DFT results

Within r²SCAN, NaSbF4 (sodium tetrafluoroantimonate(III)) (Cmm2) is found to have an electronic permittivity by r2SCAN of 2.19.

Within r²SCAN, AsNiPd (P-62m) is found to have a formation energy of -0.3 eV per atom.

Within r²SCAN, CuNi2Pd3Te4 (Cm) (spin-unpolarized) is found to have a density of 9.03 g/cm³, a cohesive energy of 3.68 eV/atom and a states at Fermi level of 0.52 per eV per atom.

BaCd2P2 (P-3m1) was studied in r²SCAN, where its density equals 5.47 g/cm³, its energy above competing phases equals -85 meV/atom and its cohesive energy equals 2.95 eV/atom.

NaSn2P2 (R-3m) was studied in GGA-PBEsol, where its resistivity at 300 K of a square wire 8 nm wide equals 102.0 μΩ cm.

Within anisotropic Eliashberg theory in PBEsol, CaP2Rh2 (I4/mmm) is found to have a superconducting temperature by anisotropic Eliashberg theory of 1.8 K.

RhO2 (rhodium(IV) oxide) (Pa-3) was studied in r²SCAN, from the optical spectrum, where its plasma energy of the free electrons equals 2.42 eV.

Within r²SCAN, Al2Pt5Y (I4/mmm) is found to have a density of 14.70 g/cm³, an energy above competing phases of -43 meV/atom, a cohesive energy of 6.10 eV/atom and a states at Fermi level of 0.20 per eV per atom.